Computed values

| Compound | Symmetry | Case | Method | Result |
|---|---|---|---|---|
| strontium ruthenium oxide (Sr7Ru6O21) | R3, rhombohedral | (01-12) face, terminated by SrO (out of SrO2), with O (out of SrO2) and Ru beneath | r2SCAN | mean E_surf 1.18 J m⁻²; mean tensile surface stress averaged over in-plane directions 0.1 N/m |
| Mg2TiO2(BO3) | Pbam, orthorhombic | - | r2SCAN+U | minimum boron–oxygen bond distance d_min 1.38 Å; minimum magnesium–oxygen bond distance d_min 1.98 Å; minimum titanium–oxygen bond distance d_min 1.98 Å |